{"formula": "IrTi4S8", "sg": "C2/m, no. 12", "xc": "r2SCAN", "Ti–S nearest-neighbor distance [Å]": 2.37, "Ir–S nearest-neighbor distance [Å]": 2.39}
{"formula": "Fe(N2H5)2(SO4)2", "sg": "P-1", "xc": "r2SCAN+U+rVV10", "rms displacement u_rms of Fe along [100] at T = 298 K [Å]": 0.100, "square root of the b-axis mean-square displacement of Fe at 298 K [Å]": 0.107, "rms displacement u_rms of N along [100] at T = 298 K [Å]": 0.117, "square root of the b-axis mean-square displacement of N at 298 K [Å]": 0.120}
{"formula": "Be2La2SiO7", "sg": "P-42_1m, no. 113", "xc": "r2SCAN", "in-plane (ab) hole effective mass [m_0]": 2.9, "mh* along c [m_0]": 2.6}
{"formula": "Na3Ca2AmO6", "sg": "C2/m", "xc": "r2SCAN shifted to the HSE06 gap", "lowest photon energy with direct absorption coefficient α_dir ≥ 1 μm⁻¹ [eV]": 3.08, "computed absorption onset energy minus bandgap [eV]": 0.10, "lowest photon energy with direct absorption coefficient α_dir ≥ 10 μm⁻¹ [eV]": 4.51, "direct-transition absorption coefficient α(589 nm) [per μm]": 0.00, "ideal solar conversion efficiency of a 0.5 micron thick PV cell without phonon-assisted absorption [%]": 3.2}
{"formula": "NpY3Rb3Te8", "sg": "R-3m, no. 166", "xc": "r2SCAN+rVV10", "Rb 4p electron count per atom (filled states)": 6.0, "Rb 4p-band center vs. VBM (occupied states) [eV]": -11.08, "Y 4d electron count per atom (filled states)": 1.8, "Np 6d electron count per atom (filled states)": 2.3, "Np 5f electron count per atom (filled states)": 4.0, "Np 5f-band center vs. VBM (occupied states) [eV]": -1.00}
{"formula": "BeK4As2", "sg": "R-3m, no. 166", "xc": "HSE06+SOC", "intrinsic thermopower at 900 K [μV/K]": -786}
{"formula": "C19H13ClN2", "sg": "P-1, no. 2", "xc": "r2SCAN+rVV10 shifted to the HSE06 gap", "lowest photon energy with direct absorption coefficient α_dir ≥ 1 μm⁻¹ [eV]": 3.37, "computed absorption onset energy minus bandgap [eV]": 0.00, "lowest photon energy with direct absorption coefficient α_dir ≥ 10 μm⁻¹ [eV]": 3.51, "direct-transition absorption coefficient α(589 nm) [per μm]": 0.00, "ideal solar conversion efficiency of a 0.5 micron thick PV cell without phonon-assisted absorption [%]": 1.8}
{"formula": "C20H20N2O6", "sg": "P-1, no. 2", "xc": "r2SCAN+rVV10", "computed Eg^dir [eV]": 2.63}
{"formula": "Mo3Cr3Ge2", "sg": "R-3, no. 148", "case": "2 + 2 superlattice", "xc": "PBEsol", "bulk elastic modulus [GPa]": 252}
{"formula": "NiN2H6Br2", "sg": "C2/m, no. 12", "xc": "r2SCAN+U+rVV10 shifted to the HSE06 gap", "zero-frequency electronic refractive index": 1.81, "high-frequency dielectric constant": 3.27, "refractive index at 589 nm": 1.85, "static electronic birefringence": 0.118, "optical anisotropy Δn (589 nm)": 0.136, "Abbe number Vd": 29}
{"formula": "V3RbO8", "sg": "P2_1/m, no. 11", "case": "free carriers (electrons)", "xc": "r2SCAN+SOC", "thermoelectric power at 900 K and a carrier density of 1e+18 cm⁻³ [μV/K]": -740, "thermoelectric power at 900 K and a carrier density of 1e+19 cm⁻³ [μV/K]": -542, "thermoelectric power at 900 K and a carrier density of 1e+20 cm⁻³ [μV/K]": -343, "thermoelectric power at 900 K and a carrier density of 1e+21 cm⁻³ [μV/K]": -145}
{"formula": "patronite VS4", "sg": "C2/c", "xc": "r2SCAN+rVV10", "heat of formation [eV per atom]": -0.66}
{"formula": "ordered In0.5Al0.5S", "sg": "C2/m, no. 12", "xc": "r2SCAN+rVV10", "G [GPa]": 19.9, "modulus of elasticity [GPa]": 49.4, "Poisson coefficient": 0.24, "D_calc [g cm⁻³]": 3.44, "hydrostatic bulk modulus [GPa]": 29.7, "AU": 1.6}
{"formula": "CoFe3", "sg": "Cmmm, no. 65", "xc": "r2SCAN", "imaginary part of the interband dielectric function at 0.5 eV": 34, "imaginary part of the interband dielectric function at 0.75 eV": 27, "imaginary part of the interband dielectric function at 1 eV": 28, "imaginary part of the interband dielectric function at 1.25 eV": 25, "imaginary part of the interband dielectric function at 1.5 eV": 21, "imaginary part of the interband dielectric function at 2 eV": 18}
{"formula": "AgCa2Sr", "sg": "Pnma, no. 62", "xc": "r2SCAN", "DOS(EF) [per eV per atom]": 0.76}
{"formula": "V16PdBi15O64", "sg": "Imm2, no. 44", "xc": "r2SCAN", "D_calc [g cm⁻³]": 6.19, "energy relative to competing phases [meV/atom]": 22, "cohesive energy per atom [eV per atom]": 5.14}
{"formula": "Fe2Pt9Zn", "sg": "P4/mmm", "xc": "r2SCAN", "net magnetic moment μ [μB/atom]": 0.00}
{"formula": "ZnSr2S3", "sg": "Pnma, no. 62", "case": "strontium on the zinc site", "xc": "r2SCAN with HSE06 band edges", "zero-phonon line for electron capture in charge state +1 [eV]": 3.05, "Franck–Condon relaxation energy on electron trapping by the +1 charge state [eV]": 0.95, "mean phonon energy ħω for electron capture at q = +1 [meV]": 26, "S (Huang–Rhys, lower bound) for e⁻ capture at q = +1": 36.4, "classical barrier for nonradiative electron capture in the +1 charge state [eV]": 1.16, "vertical emission energy for radiative electron capture by the +1 state [eV]": 2.10}
{"formula": "Cu2UP2O10", "sg": "C2/m, no. 12", "case": "chlorine dopant on an oxygen site (site 4 of 4), 1 in 20", "xc": "r2SCANh", "remark": "doubtful", "net spin magnetization integrated over the cell [Bohr magnetons]": 0.000, "largest atomic spin magnetic moment [Bohr magnetons]": 0.662}
{"formula": "amorphous Si3N4", "case": "Ta on Si's site", "xc": "HSE06", "remark": "this method missed its lab check in oxides; a learned potential made the glass", "standard deviation of the site distribution of vertical levels for the +1 to 0 transition, referenced to the valence band top [eV]": 0.41, "standard deviation of the site distribution of vertical levels for the 0 to +1 transition, referenced to the valence band top [eV]": 0.82, "standard deviation of the site distribution of vertical levels for the -1 to 0 transition, referenced to the valence band top [eV]": 0.16}
{"formula": "Co3Ti2Si2", "sg": "R3m, no. 160", "xc": "r2SCAN+SOC", "spin magnetization μ₀M [T]": 0.13}
{"formula": "junction between Si and SiGe (Ge fraction 0.75) on a (001) Si0.6875Ge0.3125 substrate", "xc": "HSE06+SOC", "barrier height for electrons going from Si to Si0.25Ge0.75 [eV]": 0.468, "barrier height for holes going from Si to Si0.25Ge0.75 [eV]": -0.627, "computed band gap of Si [eV]": 0.918, "computed band gap of Si0.25Ge0.75 [eV]": 0.759}
{"formula": "Pa2FeGeO8", "sg": "Cmmm, no. 65", "xc": "r2SCAN+U shifted to the HSE06 gap", "zero-frequency electronic refractive index": 2.13, "high-frequency dielectric constant": 4.52, "refractive index at 589 nm": 2.19, "static electronic birefringence": 0.141, "optical anisotropy Δn (589 nm)": 0.154, "Abbe number Vd": 24}
{"formula": "PtSiS", "sg": "Pbca, no. 61", "xc": "r2SCAN+rVV10", "aa component of the lattice thermal conductivity tensor at 300 K (BTE with r2SCAN force constants) [W/(m K)]": 35.96, "lattice thermal conductivity along the b axis at 300 K (BTE, r2SCAN) [W/(m K)]": 41.59, "κL along c at 300 K (r2SCAN-BTE) [W/(m K)]": 20.74, "Λ at κ_cum/κL = 0.5 (r2SCAN phonon BTE, 300 K) [nm]": 219.1, "r2SCAN-BTE orientationally averaged lattice thermal conductivity at 300 K in the isotopically pure limit [W/(m K)]": 33.52, "Γ_4ph/Γ_total of heat-carrying phonons at 300 K (r2SCAN, BTE) [%]": 3.0}
{"formula": "C8H16N2O4", "sg": "P2_1, no. 4", "xc": "r2SCAN+rVV10 shifted to the HSE06 gap", "zero-frequency electronic refractive index": 1.57, "high-frequency dielectric constant": 2.47, "refractive index at 589 nm": 1.59, "static electronic birefringence": 0.057, "optical anisotropy Δn (589 nm)": 0.059, "Abbe number Vd": 59}
{"formula": "Al3Ta5C", "sg": "P6_3/mcm, no. 193", "xc": "r2SCAN", "average Bader charge of Ta [e]": 0.47, "average Bader charge of Al [e]": -0.15, "average Bader charge of C [e]": -1.88}
{"formula": "Sr2AlGeAs", "sg": "P21/m", "xc": "HSE06", "high-frequency dielectric constant": 11.7, "index of refraction (n)": 3.42, "birefringence magnitude": 0.756, "below-bandgap Fresnel reflectance": 0.300, "clamped-ion polarisability [Å³ per formula unit]": 27.3}
{"formula": "Ba3CaNp2O9", "sg": "C2", "xc": "r2SCAN+U", "principal component of the electric field gradient at the calcium site [×10²¹ V/m²]": 1.29, "η of the EFG at Ca": 0.12, "Ca quadrupolar coupling magnitude [MHz]": 1.27, "highest zero-field quadrupole resonance frequency of the Ca nuclei [MHz]": 0.272}
{"formula": "CaPbTi2O6", "sg": "P4mm", "xc": "r2SCAN+rVV10", "computed electronic band gap [eV]": 2.36}
{"formula": "SrLaTe2", "sg": "P-3m1", "xc": "r2SCAN+rVV10", "CIE 1976 lightness": 43, "CIELAB a*": 6, "color parameter b*": -11, "metric chroma C*ab": 13}
{"formula": "Ag2IF", "sg": "Cmce, no. 64", "xc": "a fit to the RPA's screening (on r2SCAN's bands)", "range-separation parameter [Å⁻¹]": 1.31}
{"formula": "Pa2MnTl2S6", "sg": "C2/m, no. 12", "xc": "r2SCAN+rVV10", "net magnetic moment μ [μB/atom]": 0.27}